Simulation summary

BiNbO4 [Pnna]; revPBE; formation energy per atom: -1.97 eV/atom
AuRhF6 [R-3]; r²SCAN; Au root mean square displacement (1D RMSD) at 298 K: 0.090 Å; Rh root mean square displacement (1D RMSD) at 298 K: 0.087 Å; F root mean square displacement (1D RMSD) at 298 K: 0.122 Å